Computed values

[r2SCAN meta-GGA] SrNiZn2 (Cmcm): reflectance (450 nm) = 52 %, reflectance (550 nm) = 59 %, reflectance (633 nm) = 60 %, reflectance (650 nm) = 60 %
[r2SCAN meta-GGA] tetragonal Al7MgBa2 (P-4m2): reflectance (450 nm) = 62 %, reflectance (550 nm) = 59 %, reflectance (633 nm) = 60 %, reflectance (650 nm) = 60 %
[r2SCAN meta-GGA] cubic In7Ca (Fm-3m): reflectance (450 nm) = 85 %, reflectance (550 nm) = 87 %, reflectance (633 nm) = 88 %, reflectance (650 nm) = 88 %
[r2SCAN meta-GGA] hexagonal ZnPtLa (P-6m2): reflectance (450 nm) = 47 %, reflectance (550 nm) = 49 %, reflectance (633 nm) = 64 %, reflectance (650 nm) = 66 %
[r2SCAN meta-GGA] tetragonal Al2MnV3 (P4mm): reflectance (450 nm) = 52 %, reflectance (550 nm) = 53 %, reflectance (633 nm) = 54 %, reflectance (650 nm) = 54 %
[r2SCAN meta-GGA] monoclinic Ga4Mg2La3 (C2/m): reflectance (450 nm) = 54 %, reflectance (550 nm) = 54 %, reflectance (633 nm) = 52 %, reflectance (650 nm) = 52 %
[r2SCAN meta-GGA] orthorhombic Al2ZnSr (Cmcm): reflectance (450 nm) = 60 %, reflectance (550 nm) = 57 %, reflectance (633 nm) = 56 %, reflectance (650 nm) = 56 %
[r2SCAN meta-GGA] tetragonal Zn4Au5Ag (P4/mmm): reflectance (450 nm) = 63 %, reflectance (550 nm) = 74 %, reflectance (633 nm) = 83 %, reflectance (650 nm) = 85 %
[r2SCAN meta-GGA] orthorhombic Cd3Li13 (Amm2): reflectance (450 nm) = 70 %, reflectance (550 nm) = 75 %, reflectance (633 nm) = 83 %, reflectance (650 nm) = 85 %
[r2SCAN meta-GGA] hexagonal Ga3Pt2Ti3 (P-62m): reflectance (450 nm) = 49 %, reflectance (550 nm) = 55 %, reflectance (633 nm) = 59 %, reflectance (650 nm) = 59 %
[r2SCAN meta-GGA] orthorhombic Zn5Ag4Sc2 (Fmmm): reflectance (450 nm) = 52 %, reflectance (550 nm) = 58 %, reflectance (633 nm) = 66 %, reflectance (650 nm) = 67 %
[r²SCAN+rVV10] orthorhombic Rh2Sr3Sb3 (Cmcm): reflectance (450 nm) = 33 %, reflectance (550 nm) = 34 %, reflectance (633 nm) = 41 %, reflectance (650 nm) = 42 %
[r2SCAN meta-GGA] NiHg4 (Im-3m): reflectance (450 nm) = 57 %, reflectance (550 nm) = 55 %, reflectance (633 nm) = 61 %, reflectance (650 nm) = 61 %
[r2SCAN meta-GGA] Ti5PtZn2 (I4/mmm): reflectance (450 nm) = 48 %, reflectance (550 nm) = 49 %, reflectance (633 nm) = 55 %, reflectance (650 nm) = 57 %
[r2SCAN meta-GGA] tetragonal Ir4MgCa2Ge3 (P-4m2): reflectance (450 nm) = 53 %, reflectance (550 nm) = 54 %, reflectance (633 nm) = 52 %, reflectance (650 nm) = 52 %
[r2SCAN meta-GGA] trigonal In2Pd2MgLi (P-3m1): reflectance (450 nm) = 50 %, reflectance (550 nm) = 51 %, reflectance (633 nm) = 63 %, reflectance (650 nm) = 67 %
[r2SCAN meta-GGA] tetragonal InCuNb (I4mm): reflectance (450 nm) = 50 %, reflectance (550 nm) = 47 %, reflectance (633 nm) = 48 %, reflectance (650 nm) = 48 %
[r2SCAN meta-GGA] trigonal In6PtCa2 (P-3m1): reflectance (450 nm) = 56 %, reflectance (550 nm) = 59 %, reflectance (633 nm) = 69 %, reflectance (650 nm) = 70 %
[r2SCAN meta-GGA] tetragonal Ga3Au4Ba2Sb (P-4m2): reflectance (450 nm) = 58 %, reflectance (550 nm) = 62 %, reflectance (633 nm) = 62 %, reflectance (650 nm) = 61 %
[r2SCAN meta-GGA] tetragonal Zn2Ru2SrC (P4/mmm): reflectance (450 nm) = 47 %, reflectance (550 nm) = 44 %, reflectance (633 nm) = 43 %, reflectance (650 nm) = 41 %
[r2SCAN meta-GGA] tetragonal CuPd3La2Ge4 (P-4m2): reflectance (450 nm) = 41 %, reflectance (550 nm) = 48 %, reflectance (633 nm) = 50 %, reflectance (650 nm) = 51 %
[r2SCAN meta-GGA] orthorhombic GaNi4P (Pmc21): reflectance (450 nm) = 53 %, reflectance (550 nm) = 53 %, reflectance (633 nm) = 54 %, reflectance (650 nm) = 54 %
[r2SCAN meta-GGA] orthorhombic Co5Fe3 (Cmmm): reflectance (450 nm) = 50 %, reflectance (550 nm) = 52 %, reflectance (633 nm) = 52 %, reflectance (650 nm) = 52 %
[r2SCAN meta-GGA] TiNbRu2 (P4/mmm): reflectance (450 nm) = 62 %, reflectance (550 nm) = 58 %, reflectance (633 nm) = 56 %, reflectance (650 nm) = 56 %
[r2SCAN meta-GGA] orthorhombic BiAu2Pd3 (Cmmm): reflectance (450 nm) = 59 %, reflectance (550 nm) = 61 %, reflectance (633 nm) = 59 %, reflectance (650 nm) = 59 %
[r2SCAN meta-GGA] hexagonal Ti6BAs2 (P-62m): reflectance (450 nm) = 42 %, reflectance (550 nm) = 50 %, reflectance (633 nm) = 59 %, reflectance (650 nm) = 59 %
[r²SCAN+rVV10] monoclinic Bi3Sb2Te2 (C2/m): reflectance (450 nm) = 60 %, reflectance (550 nm) = 59 %, reflectance (633 nm) = 59 %, reflectance (650 nm) = 58 %
[r2SCAN meta-GGA] orthorhombic GaNbSi (Cmcm): reflectance (450 nm) = 49 %, reflectance (550 nm) = 51 %, reflectance (633 nm) = 48 %, reflectance (650 nm) = 48 %
[r2SCAN meta-GGA] tetragonal Ag3SrBa2O6 (P4/mmm): reflectance (450 nm) = 12 %, reflectance (550 nm) = 11 %, reflectance (633 nm) = 21 %, reflectance (650 nm) = 24 %
[r2SCAN meta-GGA] BaCaCuGeSi2 (Fmmm): reflectance (450 nm) = 42 %, reflectance (550 nm) = 43 %, reflectance (633 nm) = 41 %, reflectance (650 nm) = 41 %
[r2SCAN meta-GGA] rhombohedral GaZn2MgY4 (R-3m): reflectance (450 nm) = 56 %, reflectance (550 nm) = 53 %, reflectance (633 nm) = 50 %, reflectance (650 nm) = 50 %
[r²SCAN+rVV10] Ba2MgAu4Sb3 (P-4m2): reflectance (450 nm) = 49 %, reflectance (550 nm) = 52 %, reflectance (633 nm) = 51 %, reflectance (650 nm) = 51 %